r2SCAN+D3(BJ) run on P4SeS in P-1 finished: mean nearest-neighbour (NN) distance of sulfur for a coordination number of 2 = 2.163 Å